Computed values

| Crystal | Space group | Theory | Plasma frequency [eV] | rms electron group velocity at EF [×10⁵ m/s] | ρλ [×10⁻¹⁶ Ω m²] | ħω_p,min [eV] | Maximum plasma frequency [eV] | Resistivity scaling figure of merit ρλ for the best axis [×10⁻¹⁶ Ω m²] |
|---|---|---|---|---|---|---|---|---|
| YMgPd6 | P4/mmm, No. 123 | r2SCAN | 4.42 | 3.72 | 11.5 | 4.18 | 4.53 | 11.2 |